Computed values

Compound  Space group  Functional  Unit cell volume [Å³]  Number of atoms in the cell  Volume per atom [Å³]
K3RbAg2Bi2  Pm  HSE06  301.0  8  37.62